Crystal, Symmetry, Case, Method, Remark, Result
Cu2CoF6, Cc, -, r²SCAN+U, -, elastic constant C44 17.5 GPa; elastic constant C55 36.3 GPa; elastic constant C66 36.9 GPa; elastic constant C15 36.7 GPa; elastic constant C25 17.6 GPa; elastic constant C35 17.3 GPa
MgPd9In2, P4/mmm, -, r²SCAN, -, magnitude of the In quadrupole coupling constant 4.79 MHz; In NQR frequency ν_NQR (highest line) 0.799 MHz
Hg4SnS5, R-3m, -, MACE-MPA-0 (machine-learned potential), -, frequency of the lowest Γ-point optical mode (negative values denote imaginary frequencies) -107.5 cm^-1
MgP2, Pna2_1, -, r²SCAN, -, highest polar LO phonon frequency 466 cm^-1
SrCuAl2, Cmcm, -, r²SCAN, -, elastic constant C11 130 GPa; elastic constant C12 26.3 GPa; elastic constant C13 35.1 GPa; elastic constant C22 84.0 GPa; elastic constant C23 18.1 GPa; elastic constant C33 118 GPa
Ta2MoNi, P4/mmm, -, HSE06, -, Debye temperature (elastic) 302.1 K
OsAl2, I4/mmm, -, r²SCANh, -, enthalpy of formation -0.72 eV per atom
Cs2KZrOF5, I4mm, -, HSE06, -, calculated max. energy gap near EF 6.708 eV; calculated E_gap (HOMO-LUMO) 6.708 eV
Cs3Rb2NpO6, C2/m, -, r²SCAN, -, mean atomic volume 22.1 Å^3/atom
BiScO3, R-3, -, r²SCAN, -, formation energy relative to the convex hull 93 meV atom⁻¹; E_coh per atom 5.44 eV per atom; calculated density 7.28 g/cm³; formation energy with SOC -2.381 eV per atom
CaZn3O4, Cm, "Ni on Zn's site, site 2a at 0.24 0 0.89, in the growth that favours it most", r²SCAN with HSE06 band edges, further charges may be stable, energy of formation for net charge +1 with the electron chemical potential at the VBM -0.91 eV; energy of formation for net charge 0 with the electron chemical potential at the VBM 0.69 eV; energy of formation for net charge -1 with the electron chemical potential at the VBM 4.23 eV
La4Zr3O12, P1, "N on O's site, site 1a at 0.66 0.49 0.18", r²SCAN with HSE06 band edges, -, "spectral width of the emission at T = 300 K (e⁻ capture, initial q = 0) 0.69 eV"